{"compound": "ordered Ta0.25Nb0.75S2", "space_group": "C2/m", "method": "vdW-DF3-opt2", "unit-cell volume (24 atoms) [Å³]": 453.3, "volume per atom [Å³]": 18.89}
{"compound": "Co-Ni-Cu compound CoNi3Cu10", "space_group": "C2", "method": "DFT (PBEsol)", "unit-cell volume [Å³]": 308.2, "number of formula units Z": 2, "volume per atom [Å³]": 11.01}
{"compound": "CuScS2", "space_group": "P3m1", "method": "r2SCAN+rVV10", "unit-cell volume [Å³]": 71.56, "number of formula units Z": 1}
{"compound": "CdZn4S4Te", "space_group": "R3m", "method": "Stillinger-Weber (force field)", "unit-cell volume (hexagonal axes) [Å³]": 679.0, "number of formula units Z": 3, "volume per atom [Å³]": 22.63}
{"compound": "barium titanium rhenium oxide Ba2Ti5ReO14", "space_group": "R-3m", "method": "r2SCAN+U", "unit-cell volume (hexagonal axes, Z = 3) [Å³]": 772.2}
{"compound": "BeHBr", "space_group": "Cmc21", "method": "r2SCAN+rVV10", "unit-cell volume (Z = 4) [Å³]": 196.0}
{"compound": "calcium aluminum germanide Ca3Al2Ge2", "space_group": "Immm", "method": "DFT (PBE)", "unit-cell volume [Å³]": 351.0, "number of atoms in the cell": 14}
{"compound": "NaPbIF2", "space_group": "Cmcm", "method": "r2SCAN meta-GGA", "unit-cell volume [Å³]": 448.0, "number of formula units Z": 4}
{"compound": "TlTaF6", "space_group": "Fm-3m", "method": "DFT (PBEsol)", "unit-cell volume (Z = 4) [Å³]": 821.9}
{"compound": "AcOF (actinium oxyfluoride)", "space_group": "F-43m", "method": "r2SCAN meta-GGA", "unit-cell volume (12 atoms) [Å³]": 211.1}
{"compound": "KSbSe2", "space_group": "R-3m", "method": "r2SCAN+rVV10", "unit-cell volume (hexagonal axes, Z = 3) [Å³]": 345.6}
{"compound": "CrGeTe2", "space_group": "Pnnm", "method": "DFT (PBE)", "unit-cell volume (8 atoms) [Å³]": 203.8}
{"compound": "Hf10Ga6C", "space_group": "P-31m", "method": "r2SCAN meta-GGA", "unit-cell volume [Å³]": 312.6, "number of atoms in the cell": 17, "volume per atom [Å³]": 18.39}
{"compound": "Zr2PtS2Se4", "space_group": "P3m1", "method": "r2SCAN+D3(BJ)", "unit-cell volume (Z = 1) [Å³]": 209.4}
{"compound": "strontium bismuth bromide Sr3BiBr3", "space_group": "Pm-3m", "method": "HISS", "unit-cell volume (Z = 1) [Å³]": 271.3}
{"compound": "In2BSbAs2", "space_group": "Imm2", "method": "SevenNet-l3i5 (machine-learned potential)", "unit-cell volume [Å³]": 309.0, "number of formula units Z": 2}
{"compound": "tin molybdenum oxide SnMoO3", "space_group": "P21/c", "method": "r2SCAN+rVV10", "unit-cell volume [Å³]": 646.4, "number of atoms in the cell": 40, "volume per atom [Å³]": 16.16}
{"compound": "Zr15WO9N16", "space_group": "R3", "method": "r2SCAN meta-GGA", "unit-cell volume (hexagonal axes) [Å³]": 1561, "number of atoms in the cell": 123}
{"compound": "W-Ru-Co compound W2Ru7Co", "space_group": "P3m1", "method": "HSEsol", "unit-cell volume [Å³]": 134.2, "number of formula units Z": 1}
{"compound": "Au10CoNi", "space_group": "I4/mmm", "method": "r2SCAN meta-GGA", "remark": "not the ground state", "unit-cell volume (Z = 2) [Å³]": 396.4}
{"compound": "KCa7GaSn6Te7O42", "space_group": "P1", "method": "r2SCAN+rVV10", "unit-cell volume (64 atoms) [Å³]": 864.6}
{"compound": "Ag2In2SeS3", "space_group": "C2", "method": "r2SCAN+rVV10", "unit-cell volume [Å³]": 400.0, "number of formula units Z": 2, "volume per atom [Å³]": 25.00}
{"compound": "Fe-Rh-Al compound Fe2Rh5Al", "space_group": "Pbam", "method": "r2SCAN meta-GGA", "unit-cell volume (Z = 2) [Å³]": 216.0, "volume per atom [Å³]": 13.50}
{"compound": "cesium thallium bromide CsTl2Br4", "space_group": "Cmcm", "method": "r2SCAN+rVV10", "unit-cell volume [Å³]": 1013, "number of formula units Z": 4, "volume per atom [Å³]": 36.19}